Calculated properties

PET-OMAD-S (machine-learned potential) run on InCu₄Mg (F-43m, #216) finished: formation energy = -0.12 eV per atom